With PET-OMAD-S (machine-learned potential), we obtain for Na2LiWO3F3 (R3) (remark: doubtful: the cell and its end members may not have kept one structure) an E_mix (ref. Na3WO3F3 and Li3WO3F3, both R3) of 8.345 meV/atom.